Computed values

Cs₃ICl₂ in #164 | r2SCAN+rVV10 | mean net atomic charge of Cs from Bader analysis: 0.84 e | mean net atomic charge of I from Bader analysis: -0.80 e | mean net atomic charge of Cl from Bader analysis: -0.86 e
Hf₄ZnGa₁₁ in #99 | r²SCAN | mean net atomic charge of Hf from Bader analysis: 1.30 e | mean net atomic charge of Zn from Bader analysis: -0.33 e | mean net atomic charge of Ga from Bader analysis: -0.44 e
MnCo6As4 in P-6m2 | r²SCAN | mean net atomic charge of Mn from Bader analysis: 1.01 e | mean net atomic charge of Co from Bader analysis: 0.13 e | mean net atomic charge of As from Bader analysis: -0.45 e
Tl₂BaSn₂Se₄ in #12 | r2SCAN+rVV10 | mean net atomic charge of Tl from Bader analysis: 0.52 e | mean net atomic charge of Ba from Bader analysis: 1.41 e | mean net atomic charge of Sn from Bader analysis: 0.72 e | mean net atomic charge of Se from Bader analysis: -0.97 e
CsI₂ in #139 | r2SCAN+rVV10 | mean net atomic charge of Cs from Bader analysis: 0.82 e | mean net atomic charge of I from Bader analysis: -0.41 e
Li₂Cu₂O(SO₄)₂ in #84 | r2SCAN+U | mean net atomic charge of Li from Bader analysis: 0.92 e | mean net atomic charge of Cu from Bader analysis: 1.26 e | mean net atomic charge of S from Bader analysis: 4.11 e | mean net atomic charge of O from Bader analysis: -1.40 e
SrTi2F10 in C2/c | r²SCAN | mean net atomic charge of Sr from Bader analysis: 1.79 e | mean net atomic charge of Ti from Bader analysis: 2.54 e | mean net atomic charge of F from Bader analysis: -0.69 e
Pd₂PtAl in #140 | r²SCAN | mean net atomic charge of Pd from Bader analysis: -0.52 e | mean net atomic charge of Pt from Bader analysis: -1.03 e | mean net atomic charge of Al from Bader analysis: 2.07 e
Sr2Mg in P4/mmm | r²SCAN | mean net atomic charge of Sr from Bader analysis: 0.73 e | mean net atomic charge of Mg from Bader analysis: -1.46 e
MgMn₄O₈ in #2 | r2SCAN+U | mean net atomic charge of Mg from Bader analysis: 1.77 e | mean net atomic charge of Mn from Bader analysis: 1.90 e | mean net atomic charge of O from Bader analysis: -1.17 e
CaFe₃Si₂ in #191 | r²SCAN | mean net atomic charge of Ca from Bader analysis: 1.34 e | mean net atomic charge of Fe from Bader analysis: -0.13 e | mean net atomic charge of Si from Bader analysis: -0.48 e
SrZn₂Al₂ in #139 | r²SCAN | mean net atomic charge of Sr from Bader analysis: 1.34 e | mean net atomic charge of Zn from Bader analysis: -1.19 e | mean net atomic charge of Al from Bader analysis: 0.52 e
Ca₃Au₉Sn₂ in #71 | r²SCAN | mean net atomic charge of Ca from Bader analysis: 1.49 e | mean net atomic charge of Au from Bader analysis: -0.63 e | mean net atomic charge of Sn from Bader analysis: 0.60 e
NiPd₂Zn in #139 | r²SCAN | mean net atomic charge of Ni from Bader analysis: 0.25 e | mean net atomic charge of Pd from Bader analysis: -0.37 e | mean net atomic charge of Zn from Bader analysis: 0.50 e
MgHf₂Ti in #123 | r²SCAN | mean net atomic charge of Mg from Bader analysis: 1.25 e | mean net atomic charge of Hf from Bader analysis: -0.94 e | mean net atomic charge of Ti from Bader analysis: 0.63 e
CaPd₇Bi₂ in #139 | r²SCAN | mean net atomic charge of Ca from Bader analysis: 1.33 e | mean net atomic charge of Pd from Bader analysis: -0.35 e | mean net atomic charge of Bi from Bader analysis: 0.56 e